DFT results

r2SCAN run on Ta4SnC2As in P-6m2 finished: a = 3.300 Å, c = 12.70 Å, volumetric mass density = 13.06 g/cc, average nearest-neighbor distance = 2.354 Å
r²SCAN with HSE06 band edges run on CaSc2O4 in Fd-3m, O monovacancy, in the growth that favours it most (remark: further charges may be stable) finished: defect formation energy at mid-gap = -1.01 eV
LDA run on KNp2Te6 in Immm (remark: doubtful: it includes the strain energy of another functional's geometry) finished: heat of formation = -0.48 eV per atom
r²SCAN+D3(BJ) run on InBiO4 in Cmmm finished: cell volume per atom = 13.3 Å^3/atom
PBEsol run on V2GaN in P63/mmc finished: magnetic moment = 0.00 μ_B/atom
r2SCAN run on YMn3Ni2 in Cmmm finished: interband part of Im ε(ω) at a photon energy of 0.5 eV = 75, interband part of Im ε(ω) at a photon energy of 0.75 eV = 49, interband part of Im ε(ω) at a photon energy of 1 eV = 40, interband part of Im ε(ω) at a photon energy of 1.25 eV = 31, interband part of Im ε(ω) at a photon energy of 1.5 eV = 27, interband part of Im ε(ω) at a photon energy of 2 eV = 20
r²SCAN shifted to the HSE06 gap run on KBaAmO4 in I4mm finished: threshold energy for direct absorption of 1 per micrometer = 3.16 eV, calculated absorption edge offset above Eg = 0.06 eV, threshold energy for direct absorption of 10 per micrometer = 4.34 eV, α_direct at λ = 589 nm = 0.00 per μm, maximum theoretical PV efficiency for a 0.5-micrometer-thick absorber (direct absorption only) = 2.3 %
r2SCAN run on CuWO3 in Cm finished: cell volume per atom = 13.5 Å^3/atom
PBEsol run on L12 Cu3Al finished: incompressibility = 150 GPa
r2SCAN run on Ca5Ni3 in I4/mcm finished: spectral extent of optical hyperbolicity = 0.00 eV, average imaginary part of the interband relative permittivity (800–2500 nm) = 33
PBEsol0 run on Cu2MnSiS3Se in Cm finished: max. atomic spin moment ms = 4.454 μ_B
r²SCAN with spin–orbit coupling run on Fe3Ni2Rh2 in C2/m finished: spin magnetization μ₀M = 1.66 T
r2SCAN run on BaSrCeZrO6 in P21 finished: heat of formation = -3.49 eV per atom
r2SCAN run on antifluorite Li2Se finished: cv at 298 K = 0.701 J/g·K
r2SCAN run on LaMg14Ni in Amm2 finished: electric field gradient Vzz at La = 5.01 ×10²¹ V/m², electric field gradient asymmetry η at the lanthanum nucleus = 0.00, La quadrupolar coupling magnitude = 24.9 MHz, frequency of the uppermost La NQR line = 5.34 MHz, electric field gradient Vzz at Ni = 2.94 ×10²¹ V/m², electric field gradient asymmetry η at the nickel nucleus = 0.56
r²SCAN+rVV10 run on HgInGaTe4 in I-4 finished: incompressibility = 32 GPa
r2SCAN run on CaAgAuSn in F-43m, 119Sn Mössbauer spectrum finished: isomer shift at Sn nuclei (CaSnO3 or SnO2 standard) = 2.00 mm/s, Sn quadrupole splitting = 0.00 mm/s
r2SCAN run on Sn2Ge4SiC in Fmm2, +2.4% uniaxial strain along [001], other dimensions held finished: average nearest-neighbor distance = 2.277 Å, minimum first-shell distance around C = 2.078 Å, longest C–X distance (X = first-shell neighbor) = 2.250 Å
r2SCAN run on MnPd3Al2 in P4/mmm finished: interband part of Im ε(ω) at a photon energy of 3 eV = 8.5, interband part of Im ε(ω) at a photon energy of 5 eV = 6.6
r²SCAN+SOC run on Ti2NbB2 in P4/mbm finished: heat of formation = -0.61 eV per atom
PBEsol+U run on MgV2O5 in Cmcm finished: low-frequency dielectric constant = 7.9
r²SCAN+rVV10 run on C9H18N2O3S in P-1 finished: hole effective mass at 2° from the a axis = 15 mₑ
PBEsol on HSE06 bands with spin–orbit coupling run on RbAlPH in P63mc finished: direction-averaged μe at 300 K = 91.01 cm² V⁻¹ s⁻¹, μe,ab (300 K) = 115.7 cm² V⁻¹ s⁻¹, μe along c at 300 K = 41.69 cm² V⁻¹ s⁻¹, direction-averaged hole drift mobility at 300 K = 15.57 cm² V⁻¹ s⁻¹, mobility of holes parallel to the basal plane at T = 300 K = 23.00 cm² V⁻¹ s⁻¹, mobility of holes in the c direction at 300 K = 0.701 cm² V⁻¹ s⁻¹
r2SCAN run on LaPdGa2 in R-3m finished: occupation n_4s per Ga atom = 1.1, EF-referenced center of mass of the occupied Ga 4s partial DOS = -6.16 eV, occupation n_4p per Ga atom = 2.1, EF-referenced center of mass of the occupied Ga 4p partial DOS = -2.39 eV